DFT results

We ran DFT-PBE on La2 O4 Se1 Si1 (No. 13) and found that its conventional cell volume is 265.9 Å³ and its number of formula units Z is 2.
When Al1 P1 Sc1 (No. 156) is calculated with r²SCAN+rVV10, the conventional cell volume is 126.5 Å³ and the number of atoms in the cell is 6.
When Al4 La1 Rh1 Si2 (No. 123) is calculated with DFT-PBEsol, the cell volume V is 142.8 Å³ and the number of atoms in the cell is 8.
We ran DFT-PBEsol on Co1 Fe2 Ni2 (No. 160) and found that its unit-cell volume (hexagonal axes, 15 atoms) is 160.6 Å³.
When Br6 K1 Ni1 Pd1 (No. 5) is calculated with r²SCAN+U+rVV10, the unit cell volume (Z = 2) is 537.3 Å³ and the volume per atom is 29.85 Å³.
We ran r²SCAN+rVV10 on Lu2Se3 (C2/m) and found that its unit cell volume is 1020 Å³ and its number of atoms in the cell is 40.
When C₈H₁₀O₄ (No. 2) is calculated with r²SCAN+rVV10, the cell volume is 191.0 Å³ and the number of formula units Z is 1.
When Ni7 V1 (No. 187) is calculated with DFT-r2SCAN, the unit cell volume (Z = 1) is 85.02 Å³ and the volume per atom is 10.63 Å³.
When As1 B3 P1 Sb1 (No. 156) is calculated with DFT-PBEsol, the conventional cell volume (Z = 1) is 85.82 Å³ and the volume per atom is 14.30 Å³.
When Cs1 Er1 O2 (No. 122) is calculated with DFT-r2SCAN, the volume of the unit cell is 369.1 Å³, the number of formula units Z is 4 and the volume per atom is 23.07 Å³.
We ran DFT-HSE06 on WO3 (P4/nmm) and found that its unit cell volume (Z = 2) is 111.0 Å³.
When gamma-germanium telluride (No. 62) is calculated with rev-vdW-DF2, the cell volume V (8 atoms) is 236.6 Å³.
We ran r²SCAN+rVV10 on Be1 F4 V1 (No. 63) and found that its volume of the unit cell (24 atoms) is 266.6 Å³ and its volume per atom is 11.11 Å³.
When Fe1 Li1 O4 Rb2 (No. 5) is calculated with DFT-PBE, the cell volume V (Z = 4) is 532.5 Å³.
When Si3C (P-4m2) is calculated with DFT-PBEsol, the volume of the unit cell is 58.19 Å³ and the number of atoms in the cell is 4.
When As5 In6 Sb1 (No. 156) is calculated with DFT-PBE, the conventional cell volume (Z = 1) is 366.7 Å³ and the volume per atom is 30.56 Å³.
We ran r²SCAN+rVV10 on Ba1 La1 O1 S1 Sn1 Y1 (No. 129) and found that its unit cell volume (Z = 2) is 324.4 Å³.
We ran rVV10 on Mo2 O8 W1 (No. 164) and found that its volume of the unit cell (11 atoms) is 171.6 Å³.
We ran DFT-r2SCAN on Fe1 Li1 S4 Zn2 (No. 26) and found that its volume of the conventional unit cell (Z = 4) is 630.4 Å³.
When ZnVO(AsO4) (Pnma) is calculated with DFT-r2SCAN, the unit cell volume (32 atoms) is 412.2 Å³.
We ran DFT-r2SCAN on GdNi3B2 (P6/mmm) and found that its unit cell volume (6 atoms) is 66.84 Å³ and its volume per atom is 11.14 Å³.
We ran DFT (LDA) on Ga1 In1 N2 (No. 164) and found that its unit-cell volume is 101.5 Å³ and its number of atoms in the cell is 8.
We ran DFT (LDA) on Al1 As2 B3 N2 (No. 187) and found that its conventional cell volume (Z = 1) is 112.7 Å³ and its volume per atom is 14.09 Å³.
We ran DFT-r2SCAN on Co2 Sn5 (No. 15) and found that its cell volume V (Z = 4) is 558.6 Å³ and its volume per atom is 19.95 Å³.
When monoclinic copper germanium sulfide is calculated with PET-OMat-S (machine-learned potential), the cell volume (24 atoms) is 450.6 Å³ and the volume per atom is 18.78 Å³.
We ran DFT-PBEsol on Au2CdSiS4 (Pmn21) and found that its volume of the unit cell is 342.6 Å³, its number of formula units Z is 2 and its volume per atom is 21.41 Å³.
When As2 Cu1 Sb1 (No. 122) is calculated with DFT-r2SCAN, the unit-cell volume (16 atoms) is 386.7 Å³.
When N2 P1 Tl1 (No. 155) is calculated with r²SCAN+rVV10, the volume of the conventional unit cell (hexagonal axes) is 307.9 Å³ and the number of atoms in the cell is 24.
We ran DFT-r2SCAN on Cu1 Pd1 Rh1 Ti1 (No. 47) and found that its volume of the unit cell (4 atoms) is 54.76 Å³.
When Ta5 V1 (No. 65) is calculated with DFT-PBEsol, the conventional cell volume (Z = 2) is 203.4 Å³ and the volume per atom is 16.95 Å³.
When Bi1 In2 La1 Te4 (No. 10) is calculated with DFT-r2SCAN, the unit-cell volume is 287.0 Å³ and the number of atoms in the cell is 8.
When Cd1 Hg4 S5 (No. 160) is calculated with BLYP, the unit cell volume (hexagonal axes, 30 atoms) is 864.3 Å³ and the volume per atom is 28.81 Å³.